Ba₄Fe₂O₁₀Pt in Cmce by r2SCAN+U -> formation energy from the elements -2.21 eV atom⁻¹
Ba2SrAl2As4 in C2/m by r2SCAN+rVV10 (remark: without LO-TO splitting) -> highest phonon wavenumber at q = 0 (without LO–TO splitting) 376 1/cm
GdP₂Se₆Tl in P2₁ by r2SCAN+rVV10 -> formation energy from the elements -0.76 eV atom⁻¹
Pt₃RhY₄ in Pmm2 by DFT (r2SCAN) -> real part of the relative permittivity at 633 nm 0.79, optical dielectric constant (imaginary part, 633 nm) 18
CoMn₄O₈ in C2/m by r2SCAN+U -> K/μ 1.83, longitudinal sound velocity 6.42 km/s, transverse speed of sound 3.61 km/s, average speed of sound 4.01 km/s, Debye temperature T_D 533 K, κ_L,min 1.5 W/(m K)
L21 GaNi₂Sc by DFT (r2SCAN) -> superconducting gap parameter Δ 0.076 meV, superconducting London penetration depth 44 nm, superconducting coherence length 970 nm, electronic specific heat coefficient γ including electron-phonon enhancement 7.9 mJ/(K² mol of formula units), spin-summed Fermi-level DOS 0.58 per eV per atom, unscreened plasma energy ħω_pl 5.4 eV
Mn₃S₄Se₂ in P3m1 by DFT (r2SCAN) -> formation energy from the elements -0.74 eV atom⁻¹
copper cobalt tin sulfide (Cu₂CoSnS₄) in I4̄2m by rVV10 (remark: in its own antiferromagnetic order) -> magnetization M 0.00 μB per atom
Hf₂NbRu₃ in P4/mmm by DFT (r2SCAN) -> dip position in the reflection spectrum 700 nm, reflectance at the dip 49 %
cubic cesium lead fluoride (100)/tetragonal Ca₂ZnN₂(001) heterojunction by r2SCAN+rVV10 with HSE06 band edges -> valence band lineup (CsPbF₃ measured from Ca₂ZnN₂) -0.692 eV
Ta3Mo5 in P4/mmm by PET-MAD-S 1.6 (machine-learned potential) -> softest optical mode frequency at q = 0 (negative if unstable) 64.03 1/cm
CsK₂MoS₄ in Fmm2 by r2SCAN+rVV10 -> average QTAIM atomic volume of Cs 36.8 Å³, average QTAIM atomic volume of K 22.3 Å³, average QTAIM atomic volume of Mo 15.5 Å³, average QTAIM atomic volume of S 36.7 Å³
BaFNaSe in P4/nmm by SevenNet-0 (machine-learned potential) -> compression modulus 36 GPa
fcc copper(111)/cubic lithium antimonide (110) junction, fit 2 by r2SCAN+rVV10 (remark: this method failed a lab check: work of separation) -> work of separation 1.67 J m⁻²
Cr5Si3 in I4/mcm, (110) surface, no spin by DFT (r2SCAN) -> surface formation energy 2.47 J m⁻²
CuO₈V₃ in C2/m, (010) biaxial strain, ε = -1% by r2SCAN+D3(BJ) (remark: doubtful: the gap is so narrow that the bands may be crossed or inverted) -> calculated electronic band gap 0.13 eV
PtSnTe in Pca21, Te vacancy by r2SCAN with HSE06 band edges -> double donor level (+2/+1) above E_v 0.14 eV, double donor level (+2/+1) below E_c 0.03 eV, donor level (+1/0) above E_v 0.16 eV, donor level (+1/0) below E_c 0.01 eV
zirconium disulfide (ZrS₂) in R3̄m, ultrathin sheet, N = 3 layers by HSE06+D3 -> electron effective mass 0.49 m0
O₃TiV in P1 by r2SCAN+U -> magnetization M 0.00 μB per atom
RhIr2Te6 in C2/m, (110) surface, 7.9 Å film by HISS -> DOS near E_F (about ±0.2 eV) 0.372 states/eV per atom
Br₆InMnSc in P312 by r2SCAN+U+rVV10 -> ΔE_hull 32 meV atom⁻¹, mass per unit volume 4.02 g/cm³
AsS₃Y in Ama2 by r2SCAN+rVV10 and r2SCAN -> position of the strongest infrared absorption band 285 1/cm, intensity of the strongest IR band 548 km/mol, infrared intensity sum 2020 km/mol, maximum polar LO phonon wavenumber 374 1/cm
MgZnSe2 in P3m1 by r2SCAN+rVV10 -> root-mean-square displacement of Mg along one axis at 298 K 0.122 Å, root-mean-square displacement of Zn along one axis at 298 K 0.120 Å, root-mean-square displacement of Se along one axis at 298 K 0.108 Å
Cu₄In₂MgSc in P4/mmm by DFT (r2SCAN) -> formation energy from the elements -0.21 eV atom⁻¹